DFT-HSE06 predicts that the cubic BiNiLa(110) surface [F-43m] (outermost layer BiNiLa, subsurface BiNiLa, from the bulk band edges) has a VBM depth below vacuum of 3.52 eV.
DFT-r2SCAN gives the hexagonal In2CaP2(10-11) surface [P6_3/mmc] (outermost layer half a plane of CaIn2, subsurface In, from the bulk band edges) a VBM depth below vacuum of 2.94 eV.
DFT-r2SCAN predicts that the (001) surface of LiTaO3 [Pnma] (ending in O (out of 3 O) over half a plane of Li, Ta, 3 O, 2 O (out of 3 O) and Ta, from the bulk band edges) has a VBM depth below vacuum of 8.80 eV.
DFT-HSE06 predicts that the tetragonal V4SrCs2O12(001) surface [P4/mmm] (outermost layer half a plane of Cs2Sr, subsurface 4 O, from the bulk band edges) has a VBM depth below vacuum of 6.78 eV.
DFT-r2SCAN gives the (0001) face of trigonal KInW2O8 (potassium indium double tungstate) [P-3m1] a VBM depth below vacuum of 7.09 eV.
DFT-HSE06 predicts that the rhombohedral SnPbTe2(01-18) surface [R3m] (outermost layer Te, subsurface Sn, from the bulk band edges) has a VBM depth below vacuum of 4.62 eV.
DFT-HSE06 gives the tetragonal HgCs2O2(101) surface [I4/mmm] (outermost layer Cs, subsurface O, from the bulk band edges) a VBM depth below vacuum of 3.84 eV.
PBEsol+U predicts that the cubic CrLaF6(001) surface [Fm-3m] (4.2 Å film) has a VBM depth below vacuum of 6.03 eV.
DFT-HSE06 gives the (100) surface of NiSi64 [P-43m] (ending in 8 Si over 8 Si, 8 Si, 8 Si, 8 Si, 8 Si and NiSi8, from the bulk band edges) a VBM depth below vacuum of 5.77 eV.
DFT-HSE06 gives the (001) surface of FeTe [Cmme] (ending in Te over 2 Fe, from the bulk band edges) a VBM depth below vacuum of 5.16 eV.
DFT-r2SCAN predicts that the (010) surface of InAl2P3 [Cc] (ending in InAlP over P, from the bulk band edges) has a VBM depth below vacuum of 5.74 eV.
HSE12 gives the (100) face of orthorhombic LuScO3 (lutetium scandium oxide) [Pnma] (8.4 Å film) a VBM depth below vacuum of 7.05 eV.